Calculations on TiPt5 in Cmmm, #65 (in the unit cell of TiRu5) with MACE-MPA-0 (machine-learned potential) yield a min. optical phonon freq. at Γ (imag. as negative) of 104.9 cm⁻¹.